formula & space group & case & theory & remark & defect–defect interaction energy (negative if attractive) [eV] \\
\hline
Ta4Co7IrAl4 & Fd-3m & far pair & HSEsol & doubtful: it includes the strain energy of another functional's geometry & -0.051 \\